First-principles data

Hf24ZnGe15 [Imm2], Zn as a dilute alloying solute | r2SCAN | dopant solution energy: 0.23 eV | dissolution energy per dopant atom at saturation: 0.41 eV | volume change per dopant atom: 0.2 Å3 | solute-vacancy binding energy: -0.53 eV